| Compound | Space group | System | Functional | Remark | Result |
|---|---|---|---|---|---|
| BaGa2Ge2 | Cmcm | (100) surface, 8.8 Å film | HSEsol | - | calculated E_g 0.00 eV |
| KBCl4 | P2_1/m, #11 | - | r²SCAN+rVV10 | - | EFG tensor eigenvalue V_zz for K -0.74 ×10²¹ V/m²; η_Q(K) 0.77; magnitude of the K quadrupole coupling constant 1.08 MHz; highest NQR transition frequency for K 0.591 MHz; EFG tensor eigenvalue V_zz for B 0.017 ×10²¹ V/m²; η_Q(B) 0.10 |
| SrCo12B6 | R-3m, #166 | - | r2SCAN | - | formation enthalpy -0.17 eV atom⁻¹ |
| Ca5Pd2Si | I4/mcm, #140 | - | r2SCAN | - | formation enthalpy -0.56 eV atom⁻¹ |
| Y3Au3Zn8 | C2/m, #12 | - | r2SCAN | - | N_4d(E_F) of Y in states/(eV·Y atom) 1.06; N_5d(E_F) of Au in states/(eV·Au atom) 0.069; N_3d(E_F) of Zn in states/(eV·Zn atom) 0.009 |
| B2 LuHg | - | - | PBEsol | without LO-TO splitting | highest optical phonon frequency at Γ 87 cm-1 |
| Ge5Si11 | P1 | - | HSE06 | - | calculated minimum direct energy gap 1.41 eV; calculated fundamental gap including spin–orbit effects 1.04 eV |
| alpha-Al2O3 | R-3c, #167 | Rh-on-Al substitution | r²SCAN with HSE06 band edges | further charges may be stable | emission FWHM at 300 K for hole capture in charge state -1 0.84 eV |
| Hf8CN | Fm-3m | - | r2SCAN | - | formation enthalpy -0.54 eV atom⁻¹ |
| SrAuIn6 | P4/mmm | - | r2SCAN | - | n(Au 5d) per atom summed over filled states 9.6; occupied Au 5d band center relative to the Fermi level -5.28 eV; n(In 5s) per atom summed over filled states 1.1; occupied In 5s band center relative to the Fermi level -5.86 eV; n(In 5p) per atom summed over filled states 2.2; occupied In 5p band center relative to the Fermi level -3.26 eV |
| TiSn3Se8 | P2/m, #10 | uniaxial ε_[100] = +3.6%, ε_⊥ = 0 | LDA | - | density of electronic states g(E) within roughly 0.4 eV on either side of the Fermi level 0.311 states/eV per atom |
| LiCo2MoN4 | I-42m, #121 | - | r2SCAN | - | volumetric mass density 5.15 g/cc; energy above the convex hull of competing phases 148 meV/atom; atomisation energy per atom 4.71 eV atom⁻¹; D(E_F) 0.35 per eV per atom |
| Rh5Sn3 | Cmmm | - | r2SCAN | - | lowest ω_opt(Γ) (< 0 if imaginary) 68.45 cm-1 |
| MnCuSb2 | P-3m1, #164 | - | r2SCAN | - | volumetric mass density 7.42 g/cc; energy above the convex hull of competing phases 45 meV/atom; atomisation energy per atom 3.12 eV atom⁻¹; D(E_F) 0.40 per eV per atom |
| stannite-type Cu2CdGeTe4 | - | Ni-on-Cu substitution, substituted fraction x = 1/8 | N12-SX | doubtful: the run may have ended in a false, metastable or unconverged electronic or spin state | calculated energy separation between the highest filled and lowest empty states 0.000 eV; maximum local spin moment 0.698 μB |
| Fm-3m MgO(100)/P6_3mc BeO(10-10) interface | - | - | r²SCAN+rVV10 | - | work of separation W_sep 0.85 J/m2; d_min (film–substrate) 1.80 Å; interface dipole potential step ΔV -1.70 eV |